Calculations on GeSc2Te4 (space group C2/m) with Boltzmann equation in the hybrid HSE06 yield a ratio of coherences' conductivity κ_C to total lattice thermal conductivity at 300 K (Boltzmann equation, HSE06) of 21.73 %, a ratio of maximum to minimum directional lattice thermal conductivity at 300 K from the Boltzmann transport equation with HSE06 of 1.33, a κ_L along the lowest-κ_L direction (HSE06, 300 K) of 0.79 W/m·K, an average phonon broadening relative to mode frequency at 300 K from the BTE with the HSE06 hybrid functional of 6.48 % and an average lattice thermal conductivity at 300 K from the Boltzmann transport equation (HSE06) of 0.90 W/m·K.

Calculations on CaO5V2 (space group Pmmn) with Boltzmann equation in the hybrid HSE06 yield a ratio of coherences' conductivity κ_C to total lattice thermal conductivity at 300 K (Boltzmann equation, HSE06) of 5.74 % and an average frequency-normalised phonon broadening at 300 K at the HSE06 level of 1.8 %.

With Boltzmann equation in the hybrid HSE06, we obtain for CdGaSSb (space group R3m) a ratio of coherences' conductivity κ_C to total lattice thermal conductivity at 300 K (Boltzmann equation, HSE06) of 0.50 %, a ratio of maximum to minimum directional lattice thermal conductivity at 300 K from the Boltzmann transport equation with HSE06 of 1.11, a phonon thermal conductivity κ_ph in the direction where it is lowest, from the Boltzmann equation with HSE06 at 300 K of 10.83 W/m·K, an average phonon broadening relative to mode frequency at 300 K from the BTE with the HSE06 hybrid functional of 1.04 % and an average lattice thermal conductivity at 300 K (HSE06) of 11.6 W/m·K.

With Boltzmann equation in the hybrid HSE06, we obtain for CsCuHfTe3 (space group P21/m) a ratio of coherences' conductivity κ_C to total lattice thermal conductivity at 300 K (Boltzmann equation, HSE06) of 15.06 %, a ratio of maximum to minimum directional lattice thermal conductivity at 300 K from the Boltzmann transport equation with HSE06 of 3.74, a phonon thermal conductivity κ_ph in the direction where it is lowest, from the Boltzmann equation with HSE06 at 300 K of 0.31 W/m·K, an average phonon broadening relative to mode frequency at 300 K from the BTE with the HSE06 hybrid functional of 3.78 % and an average lattice thermal conductivity at 300 K (HSE06) of 0.696 W/m·K.

With Boltzmann equation in the hybrid HSE06, we obtain for rock-salt CaO (space group Fm-3m) a ratio of coherences' conductivity κ_C to total lattice thermal conductivity at 300 K (Boltzmann equation, HSE06) of 0.61 %, a ratio of maximum to minimum directional lattice thermal conductivity at 300 K from the Boltzmann transport equation with HSE06 of 1.00, a κ_L along the lowest-κ_L direction (HSE06, 300 K) of 25.5 W/m·K, an average phonon broadening relative to mode frequency at 300 K from the BTE with the HSE06 hybrid functional of 1.63 % and an average lattice thermal conductivity at 300 K from the Boltzmann transport equation (HSE06) of 25.48 W/m·K. Experimentally, CaO (Fm-3m) has a thermal conductivity of 14 W/(m K) (ceramic, pore-free).

With Boltzmann equation in the hybrid HSE06, we obtain for MgAl2O4 spinel (space group Fd-3m) a ratio of coherences' conductivity κ_C to total lattice thermal conductivity at 300 K (Boltzmann equation, HSE06) of 3.47 %, a ratio of maximum to minimum directional lattice thermal conductivity at 300 K from the Boltzmann transport equation with HSE06 of 1.00, a phonon thermal conductivity κ_ph in the direction where it is lowest, from the Boltzmann equation with HSE06 at 300 K of 36.10 W/m·K, an average phonon broadening relative to mode frequency at 300 K from the BTE with the HSE06 hybrid functional of 0.79 % and an average lattice thermal conductivity at 300 K (HSE06) of 36.1 W/m·K. When it is measured, the thermal conductivity is 14.6 W/(m K) (spinel, 300 K).

Calculations on Mn2O5Sr2 (space group Pbam) with Boltzmann equation in the hybrid HSE06 yield a ratio of coherences' conductivity κ_C to total lattice thermal conductivity at 300 K (Boltzmann equation, HSE06) of 9.04 % and an average phonon broadening relative to mode frequency at 300 K from the BTE with the HSE06 hybrid functional of 2.17 %.

With Boltzmann equation in the hybrid HSE06, we obtain for Sr6GaN5 (space group P63/mcm) a ratio of coherences' conductivity κ_C to total lattice thermal conductivity at 300 K (Boltzmann equation, HSE06) of 10.04 %, a maximum-to-minimum directional phonon thermal conductivity ratio at 300 K from HSE06 of 1.44, a κ_L along the lowest-κ_L direction (HSE06, 300 K) of 2.95 W/m·K, an average frequency-normalised phonon broadening at 300 K at the HSE06 level of 3.1 % and an average lattice thermal conductivity at 300 K from the Boltzmann transport equation (HSE06) of 3.37 W/m·K.

With Boltzmann equation in the hybrid HSE06, we obtain for CaO10V4 (space group Pmm2) a ratio of coherences' conductivity κ_C to total lattice thermal conductivity at 300 K (Boltzmann equation, HSE06) of 9.62 % and an average phonon broadening relative to mode frequency at 300 K from the BTE with the HSE06 hybrid functional of 2.49 %.